Calculated properties

Q: What does r²SCAN+rVV10 with HSE06 band edges give for a ThNiSn(110)/CaF₂(110) heterostructure?
A: The valence offset (film less substrate) is 6.49 eV and the conduction offset (film less substrate) is -2.77 eV.

Q: What does r²SCAN+rVV10 with HSE06 band edges give for an AlInN₂(100) [wurtzite (11-20)]/cubic CdS(110) heterostructure?
A: The valence offset (film less substrate) is -0.42 eV and the conduction offset (film less substrate) is -0.02 eV.